DFT results

compound, symmetry, method, remark, result
SOCl2·H2O, P21, r²SCAN, -, unit cell volume (Z = 2) 253.4 Å³
Pb2ZrNbO6, P4mm, GGA-PBEsol, -, volume of the unit cell 138.8 Å³; number of formula units Z 1
freieslebenite (AgPbSbS3), -, r²SCAN, -, volume of the conventional unit cell 582.5 Å³; number of formula units Z 4
Sr3SnSe, Pm-3m, PET-MAD-S 1.6 (machine-learned potential), -, unit cell volume 195.4 Å³; number of formula units Z 1
Ti2ZnC MAX phase, -, r²SCAN, -, conventional cell volume 109.5 Å³; number of atoms in the cell 8; volume per atom 13.69 Å³
Na7TlCl8, Fm-3m, r2SCAN+rVV10, -, volume of the conventional unit cell (Z = 4) 1487 Å³
Li2AgPb, F-43m, r²SCAN, -, cell volume 299.4 Å³; number of formula units Z 4
Li2EuGeS4, I-42m, vdW-DF3-opt2, -, unit-cell volume 320.6 Å³; number of atoms in the cell 16
HgMg3S2Se2, P3m1, r²SCAN, -, unit cell volume 203.0 Å³; number of formula units Z 1
FeRuIrGe, F-43m, r²SCAN, -, unit-cell volume 216.5 Å³; number of formula units Z 4
ZrSnSe4, P2/c, HSE06+D3, -, unit-cell volume (12 atoms) 322.1 Å³; volume per atom 26.84 Å³
MgGa, R-3m, vdW-DF3-opt2, -, volume of the conventional unit cell (hexagonal axes) 116.1 Å³; number of atoms in the cell 6; volume per atom 19.34 Å³
NbRe6B3, P63mc, r²SCAN, -, volume of the conventional unit cell (20 atoms) 244.2 Å³
MnCuPt8, P4/m, r²SCAN, not the ground state, cell volume V 148.9 Å³; number of formula units Z 1
Mn4V2O9, P-3c1, r2SCAN+U, -, volume of the unit cell 320.4 Å³; number of formula units Z 2
Zr2RuGe, P21/m, HSE, -, cell volume 149.6 Å³; number of atoms in the cell 8
NiCu, P-6m2, MEAM (force field), -, unit-cell volume 22.73 Å³; number of formula units Z 1; volume per atom 11.36 Å³
Ba3HfO5, I4/mcm, r²SCAN, -, cell volume (36 atoms) 670.0 Å³
Sr2HfTe4, Pbam, r2SCAN+rVV10, -, unit cell volume 484.4 Å³; number of formula units Z 2; volume per atom 34.60 Å³
HfNb3In2, P1, SevenNet-l3i5 (machine-learned potential), -, unit-cell volume (12 atoms) 241.3 Å³
Co5Ag3, Imm2, SevenNet-0 (machine-learned potential), -, unit cell volume 218.7 Å³; number of atoms in the cell 16
Mn3AlN, Pm-3m, r2SCAN+rVV10, -, cell volume (Z = 1) 60.25 Å³; volume per atom 12.05 Å³
La2Ni2Zn, Immm, r²SCAN, -, unit-cell volume (Z = 2) 203.4 Å³
InAl2P2Sb, Imm2, LDA, -, volume of the unit cell (12 atoms) 285.9 Å³
AlAsSiS, P3m1, PBEsol+D3(BJ), -, cell volume V (Z = 1) 84.59 Å³; volume per atom 21.15 Å³
GdMnSb3, Pbcm, PBE+U, -, unit cell volume (Z = 4) 485.0 Å³
InBr, Pm-3m, r²SCAN, -, volume of the unit cell (Z = 1) 62.55 Å³
L11 PtCo, -, vdW-DF-cx, not the ground state, conventional cell volume (hexagonal axes) 79.05 Å³; number of atoms in the cell 6
Mg4Ag3Al, P4/mmm, r²SCAN, -, conventional cell volume (Z = 1) 146.2 Å³; volume per atom 18.27 Å³
SnO2, P6422, rigid-ion Morse (force field), -, cell volume (9 atoms) 216.3 Å³; volume per atom 24.03 Å³
La2O2(SO4), C2/c, r2SCAN+rVV10, -, volume of the unit cell 489.2 Å³; number of atoms in the cell 36
GaP, P42/mnm, optB88-vdW, -, unit-cell volume (8 atoms) 175.3 Å³